Simulation summary

Task: estimate the r2SCAN+U result for BaMnCrO6 (space group P21/m).
Answer: net magnetic moment 0.00 μB/formula unit

Q: What does r²SCAN give for PtCeBa2O6 (space group Fm-3m, No. 225)?
A: The net magnetic moment is 0.00 μB/formula unit.